DFT results

compound & space group & functional & result \\
\hline
PbLaO$_{2}$Cl & #11 & r2SCAN meta-GGA & electron effective mass along the b axis 0.62 m_0; electron effective mass m$_{e}$* at 4° from c 0.87 m_0; conduction-band effective mass 4° off the bc-plane normal 4.4 m_0 \\
NaLi$_{3}$Zr$_{2}$S$_{6}$ & #12 & r2SCAN meta-GGA & electron effective mass along the b axis 0.37 m_0; c-axis electron effective mass 0.79 m_0; electron effective mass perpendicular to the bc plane 8.3 m_0 \\
Sr$_{2}$TaN$_{3}$ & #36 & r2SCAN meta-GGA & electron effective mass along the b axis 0.48 m_0; electron effective mass along a 0.59 m_0; c-axis electron effective mass 0.63 m_0 \\
CaGe(PO$_{4}$)$_{2}$ & #12 & r2SCAN meta-GGA & electron effective mass along the b axis 0.50 m_0; effective mass of electrons at an angle of 14° to [10$\bar{1}$] 0.95 m_0; effective mass of electrons at an angle of 20° to [101] 1.1 m_0 \\
Sr$_{3}$SiO$_{5}$ & #130 & r2SCAN meta-GGA & electron effective mass in the ab plane 0.43 m_0; c-axis electron effective mass 0.42 m_0 \\
C$_{20}$H$_{22}$F$_{4}$O$_{6}$S$_{2}$ & #5 & r²SCAN+rVV10 & electron effective mass along the b axis 1.7 m_0; c-axis electron effective mass 19 m_0 \\
C6H15ClN2S & P-1 & r²SCAN+rVV10 & conduction-band effective mass 10° off the bc-plane normal 5.0 m_0; effective electron mass at 13° to the b* axis 12 m_0; electron effective mass m$_{e}$* at 10° from c 18 m_0 \\
PtSeS & #156 & r²SCAN+rVV10 & electron effective mass in the ab plane 0.30 m_0; c-axis electron effective mass 0.27 m_0 \\
MgMn2Fe2(PO4)4 & Pm & r²SCAN+U & electron effective mass along the b axis 1.1 m_0; electron effective mass along a 6.7 m_0 \\
CsHgBr & #69 & r²SCAN+rVV10 & electron effective mass along a 0.20 m_0; electron effective mass along the b axis 0.80 m_0; c-axis electron effective mass 3.2 m_0 \\
NiFeCl$_{5}$ & #15 & r²SCAN+U+rVV10 & electron effective mass m$_{e}$* at 2° from c 2.7 m_0; electron effective mass along the b axis 4.3 m_0; conduction-band effective mass 2° off the bc-plane normal 5.4 m_0 \\
LiCuCl$_{4}$ & #14 & r²SCAN+rVV10 & electron effective mass m$_{e}$* at 3° from c 1.0 m_0; conduction-band effective mass 3° off the bc-plane normal 1.3 m_0; electron effective mass along the b axis 5.3 m_0 \\